First-principles data

Task: estimate the HSE06 result for W at the Ga position in zinc indium gallium oxide ZnInGaO$_4$ (#160).
Answer: (3+/2+) triple donor level above the valence band 1.91 eV and (3+/2+) triple donor level below the conduction band 1.12 eV

Task: estimate the r²SCAN with HSE06 band edges result for F on O's site in triclinic WO3 (P-1) (site 2i at 0.28 0.26 0.73) (remark: further charges may be stable).
Answer: (+/0) donor level above the valence band 2.96 eV and (+/0) donor level below the conduction band 0.01 eV

Task: estimate the r²SCAN with HSE06 band edges result for a Sr monovacancy in Ruddlesden-Popper SrLa$_2$Al$_2$O$_7$.
Answer: (−/2−) double acceptor level above the valence band 1.08 eV and (−/2−) double acceptor level below the conduction band 3.30 eV

Q: What does HSE06 give for Zr on Ho's site in HoTaO4 (C2/c) (remark: 4f levels left out)?
A: The (+/0) donor level above the valence band is 5.04 eV, the (+/0) donor level below the conduction band is 0.68 eV, the (0/−) acceptor level above the valence band is 5.36 eV and the (0/−) acceptor level below the conduction band is 0.36 eV.

Q: What does DD-RSH-CAM give for a Mg-on-Sn antisite defect in magnesium tin sulfide Mg$_2$SnS$_4$ (#62)?
A: The (3+/2+) triple donor level above the valence band is 0.29 eV, the (3+/2+) triple donor level below the conduction band is 3.59 eV, the (2+/0) transition level above the valence band is 1.53 eV, the (2+/0) transition level below the conduction band is 2.35 eV, the (0/2−) transition level above the valence band is 1.70 eV and the (0/2−) transition level below the conduction band is 2.19 eV.

Q: What does DD-RSH-CAM give for S on O's site in monazite-type BiPO4 (P21/c) (site 4e at 0.18 0.51 0.24) (remark: further charges may be stable)?
A: The (4+/2+) transition level above the valence band is 2.42 eV, the (4+/2+) transition level below the conduction band is 4.07 eV, the (2+/0) transition level above the valence band is 2.52 eV, the (2+/0) transition level below the conduction band is 3.97 eV, the (0/4−) transition level above the valence band is 5.69 eV and the (0/4−) transition level below the conduction band is 0.79 eV.

Task: estimate the HSE06 result for In on Ag's site in AgInTeS (Cc) (remark: further charges may be stable).
Answer: (2+/0) transition level above the valence band 1.02 eV and (2+/0) transition level below the conduction band 0.13 eV

Task: estimate the r²SCAN with HSE06 band edges result for a Bi-on-Ag antisite defect in silver bismuth fluoride AgBi$_4$F$_{13}$ (#82) (remark: further charges may be stable).
Answer: (2+/+) double donor level above the valence band 3.36 eV and (2+/+) double donor level below the conduction band 2.30 eV

Q: What does DD-RSH-CAM give for N on S's site in Ag2In2SeS3 (C2) (site 2b at 0 0.25 0.5)?
A: The (0/−) acceptor level above the valence band is 0.80 eV and the (0/−) acceptor level below the conduction band is 0.98 eV.

Task: estimate the HSE06 result for a Ti–Hf defect pair (Ti$_\text{Zr}$–Hf$_\text{Zr}$) in monoclinic ZrO$_2$.
Answer: (+/0) donor level above the valence band 0.29 eV, (+/0) donor level below the conduction band 4.91 eV, (0/−) acceptor level above the valence band 3.70 eV, (0/−) acceptor level below the conduction band 1.50 eV, (−/2−) double acceptor level above the valence band 5.10 eV and (−/2−) double acceptor level below the conduction band 0.11 eV

Task: estimate the HSE06 result for an Y monovacancy in A-type Y$_2$O$_3$.
Answer: (2+/+) double donor level above the valence band 0.49 eV, (2+/+) double donor level below the conduction band 5.26 eV, (+/−) transition level above the valence band 1.38 eV, (+/−) transition level below the conduction band 4.37 eV, (−/3−) transition level above the valence band 1.61 eV and (−/3−) transition level below the conduction band 4.13 eV

Task: estimate the DD-RSH-CAM result for an O monovacancy in indium molybdenum oxide In$_2$MoO$_6$ (#136) (site 4f at 0.28 0.28 0) (remark: further charges may be stable).
Answer: (2+/+) double donor level above the valence band 2.50 eV and (2+/+) double donor level below the conduction band 0.61 eV